Compound; Symmetry; System; Functional; Calculated band gap [eV]
MgHfF6; R-3; -; r2SCAN meta-GGA; 8.52
BaSrCa4SeTe5; Cm; superlattice period 1 + 1; LC-ωPBE; 6.66
SbH4Br; P4/nmm; -; r2SCAN+D3(BJ); 3.73
PuGeF6; Fm-3m; -; HSE06 hybrid DFT; 2.67